formula, symmetry, method, resistivity times mean free path along worst axis [×10⁻¹⁶ Ω m²]
Hf2Ni2Pt, P4/mbm, r²SCAN, 14.9
YCu5Zn7, "Imm2, orthorhombic", r²SCAN, 12.7